La2 Mg1 Ni1 O6 (space group C2/m, #12) by the Bethe-Salpeter equation for an X-ray absorption spectrum (on r2SCAN's bands) (remark: at one of O's 2 sites) → BSE-calculated cross-section σ at the first peak of the oxygen K-edge NEXAFS spectrum 1.72 Mb
hexagonal La2O2S by the Bethe-Salpeter equation for an X-ray absorption spectrum (on r2SCAN's bands) → BSE-calculated cross-section σ at the first peak of the oxygen K-edge NEXAFS spectrum 1.43 Mb